DFT (r2SCAN) predicts that CuSc7O12 (space group R3) has a heat of formation of -3.38 eV per atom. r2SCAN+rVV10 predicts that RbLiAc2S4 (space group Cmcm) has a 4p-projected electron count per Rb site in the occupied bands of 6.0, a barycentre of the filled part of the Rb 4p band referenced to the valence band edge E_v of -9.65 eV, a 6d-projected electron count per Ac site in the occupied bands of 1.8, a 5f-projected electron count per Ac site in the occupied bands of 0.5, a barycentre of the filled part of the Ac 5f band referenced to the valence band edge E_v of -1.82 eV and a 3p-projected electron count per S site in the occupied bands of 4.8. r2SCAN+rVV10 gives TlPuH2Br8 (space group P-1) an energy above hull (E_hull) of 70 meV/atom, a crystal binding energy relative to isolated atoms of 2.74 eV per atom, a theoretical density of 4.83 g cm⁻³ and a DFT+SOC formation energy of -0.868 eV per atom. DFT (r2SCAN) predicts that intermetallic MgIrGa2 (space group P2_1/c) has a 5d-projected electron count per Ir site in the occupied bands of 8.2, a barycentre of the filled part of the Ir 5d band referenced to the valence band edge E_v of -3.29 eV, a 4s-projected electron count per Ga site in the occupied bands of 1.2, a barycentre of the filled part of the Ga 4s band referenced to the valence band edge E_v of -7.18 eV, a 4p-projected electron count per Ga site in the occupied bands of 2.4 and a barycentre of the filled part of the Ga 4p band referenced to the valence band edge E_v of -4.03 eV. hybrid DFT (HSE06) gives TiGe16Si15S48 (space group P1) a calculated band gap with SOC of 2.31 eV. DFT (r2SCAN) predicts that zirconium nickel phosphide (ZrNi5P) (space group P4/mmm) has an optical dielectric constant (real part, 633 nm) of 6.7 and an optical dielectric constant (imaginary part, 633 nm) of 28. r2SCAN+rVV10 predicts that barium gold tin telluride (BaAu2SnTe4) (space group I222) has an EFG tensor eigenvalue V_zz for Ba of -3.17 ×10²¹ V/m², a η_Q(Ba) of 0.81, an abs(C_Q) for Ba of 18.1 MHz, a frequency of the uppermost Ba NQR line of 10.0 MHz, an EFG tensor eigenvalue V_zz for Sn of -1.12 ×10²¹ V/m² and a η_Q(Sn) of 0.88. r2SCAN+U+rVV10 predicts that NiCl2·2H2O (space group C2/m) has a calculated band gap E_g of 3.40 eV. SevenNet-0 (machine-learned potential) predicts that intermetallic MnAu3In (space group P2_1/m) has a compression modulus of 103 GPa. r2SCAN with spin–orbit coupling predicts that SnZnCu2Te2Se2 (space group Fmm2) (remark: The undoped crystal's own electrons and holes change the coefficient by 10 μV/K or more up to 10²⁰ per cm³ at 300 K, up to 10²⁰ at 600 K and up to 10²¹ at 900 K, and the second set's often at heavier doping and lower temperature too. Those values hang on the overlap, and on giving electrons and holes the same relaxation time. r2SCAN can close a real gap. HSE06 gives these bands a gap of 0.19 eV) has an a-axis Seebeck coefficient α_a (undoped, T = 300 K) of 36 uV/K, an a-axis Seebeck coefficient α_a (undoped, T = 600 K) of 41 uV/K, an a-axis Seebeck coefficient α_a (undoped, T = 900 K) of 40 uV/K, a S_b (undoped, 300 K) of -28 uV/K, a S_b (undoped, 600 K) of -49 uV/K and a S_b (undoped, 900 K) of -62 uV/K. DFT (r2SCAN) gives vanadium aluminum tin carbide (V4AlSnC2) (space group P-6m2) a mean Bader effective charge Q_B of V of 1.13 e, a mean Bader effective charge Q_B of Al of -0.30 e, a mean Bader effective charge Q_B of Sn of -0.61 e and a mean Bader effective charge Q_B of C of -1.81 e. DFT (r2SCAN) predicts that As substituting for S (site 4 of 6) in CdS (space group Cm) (1 in 24) has a unit cell dimension a of 7.196 Å, a lattice parameter b of 4.155 Å, a c of 20.62 Å, an average of the 4 shortest interatomic distances from the doping site of 2.603 Å and a change in cell volume per atom of 0.511 %.